Simulation summary

compound & symmetry & system & method & remark & result \\
\hline
CaCu & Cmcm, orthorhombic & - & r2SCAN meta-GGA & metallic, and in good metals electrons carry most of the heat & electronic thermal conductivity from the Wiedemann–Franz law at 300 K 79 W m⁻¹ K⁻¹; Pugh's ductility index (B/G) 2.00; longitudinal acoustic velocity 4.27 km s⁻¹; transverse acoustic velocity 2.34 km s⁻¹; mean sound velocity vm 2.61 km s⁻¹; θD 271 K; glass limit of κ_lat 0.60 W m⁻¹ K⁻¹ \\
BaZnInGa2 & Imm2, orthorhombic & - & r2SCAN meta-GGA & metallic, and in good metals electrons carry most of the heat & electronic thermal conductivity from the Wiedemann–Franz law at 300 K 34 W m⁻¹ K⁻¹; Pugh's ductility index (B/G) 1.65; longitudinal acoustic velocity 3.76 km s⁻¹; transverse acoustic velocity 2.17 km s⁻¹; mean sound velocity vm 2.41 km s⁻¹; θD 250 K; glass limit of κ_lat 0.54 W m⁻¹ K⁻¹ \\
Nb3Se2 & I4/mmm, tetragonal & - & r2SCAN+rVV10 & metallic, and in good metals electrons carry most of the heat & electronic part of the thermal conductivity (WF law, r2SCAN, 300 K) 27 W m⁻¹ K⁻¹; Pugh's ductility index (B/G) 1.65; longitudinal acoustic velocity 4.32 km s⁻¹; transverse acoustic velocity 2.50 km s⁻¹; mean sound velocity vm 2.77 km s⁻¹; θD 306 K; glass limit of κ_lat 0.71 W m⁻¹ K⁻¹ \\
Ti2WSi6 & C222, orthorhombic & - & r2SCAN meta-GGA & metallic, and in good metals electrons carry most of the heat & electronic thermal conductivity from the Wiedemann–Franz law at 300 K 45 W m⁻¹ K⁻¹; Pugh's ductility index (B/G) 1.18; longitudinal acoustic velocity 7.92 km s⁻¹; transverse acoustic velocity 5.00 km s⁻¹; mean sound velocity vm 5.50 km s⁻¹; θD 685 K; glass limit of κ_lat 1.7 W m⁻¹ K⁻¹ \\
Ni5Ge3 & C2/c, monoclinic & 300 K & r2SCAN meta-GGA & metallic, and in good metals electrons carry most of the heat; the lattice part leaves out scattering by electrons, so may be too high & κe at 300 K (Wiedemann–Franz, PBEsol) 21 W m⁻¹ K⁻¹; lattice thermal conductivity 1.5 W m⁻¹ K⁻¹; kL (no isotope scattering) 1.5 W m⁻¹ K⁻¹; κL at 100 nm grain size 1.4 W m⁻¹ K⁻¹; thermal diffusivity of the lattice 0.46 mm²/s; CV per unit volume 3.19 MJ/(m³ K); heat-capacity-weighted phonon–phonon linewidth in per cent of frequency 5.6 \\
Ca2Pt3Si & R-3m, rhombohedral & - & r2SCAN meta-GGA & metallic, and in good metals electrons carry most of the heat & electronic thermal conductivity from the Wiedemann–Franz law at 300 K 33 W m⁻¹ K⁻¹; Pugh's ductility index (B/G) 2.44; longitudinal acoustic velocity 4.43 km s⁻¹; transverse acoustic velocity 2.28 km s⁻¹; mean sound velocity vm 2.56 km s⁻¹; θD 291 K; glass limit of κ_lat 0.73 W m⁻¹ K⁻¹ \\
Hf2MoAg & P4/mmm, tetragonal & - & r2SCAN meta-GGA & metallic, and in good metals electrons carry most of the heat & electronic thermal conductivity from the Wiedemann–Franz law at 300 K 34 W m⁻¹ K⁻¹; Pugh's ductility index (B/G) 2.87; longitudinal acoustic velocity 4.02 km s⁻¹; transverse acoustic velocity 1.96 km s⁻¹; mean sound velocity vm 2.20 km s⁻¹; θD 246 K; glass limit of κ_lat 0.62 W m⁻¹ K⁻¹ \\
CaScMg6 & P-6m2 & - & r2SCAN meta-GGA & metallic, and in good metals electrons carry most of the heat & electronic thermal conductivity from the Wiedemann–Franz law at 300 K 42 W m⁻¹ K⁻¹; Pugh's ductility index (B/G) 2.17; longitudinal acoustic velocity 5.64 km s⁻¹; transverse acoustic velocity 3.01 km s⁻¹; mean sound velocity vm 3.37 km s⁻¹; θD 344 K; glass limit of κ_lat 0.77 W m⁻¹ K⁻¹ \\